Simulation summary

Formula	Symmetry	Theory	Result
ordered Sn0.25Si0.75	No. 12	r2SCAN meta-GGA	volume of the conventional unit cell (16 atoms) 372.3 Å³; volume per atom 23.27 Å³
LiLaAs2	No. 11	r2SCAN meta-GGA	unit cell volume (8 atoms) 177.5 Å³
pyrite-type SiP2	Pa-3	SCAN	unit cell volume (Z = 4) 186.0 Å³
ordered In0.25Al0.375Ga0.375P0.75Sb0.25	No. 8	r2SCAN meta-GGA	volume of the conventional unit cell (32 atoms) 760.5 Å³; volume per atom 23.77 Å³
tetragonal germanium arsenide	-	SevenNet-0 (machine-learned potential)	cell volume V 86.07 Å³; number of formula units Z 2; volume per atom 21.52 Å³
PbSi5C6	No. 156	PET-MAD-S 1.6 (machine-learned potential)	volume of the unit cell 139.3 Å³; number of atoms in the cell 12
La2LuScO6	No. 14	HSE06 hybrid DFT	unit cell volume 279.2 Å³; number of atoms in the cell 20
RbGeBiI6	P312	PET-OMat-S+D3(BJ) (machine-learned potential)	unit cell volume 405.2 Å³; number of atoms in the cell 9
Co3CuNi	No. 8	PET-OMat-S (machine-learned potential)	volume of the unit cell (10 atoms) 110.1 Å³
Cs3PdCl6	No. 14	r²SCAN+rVV10	cell volume (20 atoms) 678.6 Å³
YSc2N3	No. 164	r2SCAN meta-GGA	cell volume 74.76 Å³; number of atoms in the cell 6
LiSr2AuO4	P4/mmm	PET-OMat-S+D3(BJ) (machine-learned potential)	cell volume 111.2 Å³; number of atoms in the cell 8
AgPS	No. 62	SG4	unit cell volume 238.5 Å³; number of atoms in the cell 12; volume per atom 19.88 Å³
Mg2CdZnSe4	No. 8	PBEsol+D3(BJ)	volume of the conventional unit cell 405.6 Å³; number of formula units Z 2; volume per atom 25.35 Å³
ordered Hf0.25Ti0.75Si0.5Ge0.5	No. 69	DFT (PBE)	conventional cell volume 521.1 Å³; number of atoms in the cell 32
Ti3RuAl2	No. 123	MACE-MPA-0 (machine-learned potential)	cell volume (Z = 1) 95.20 Å³; volume per atom 15.87 Å³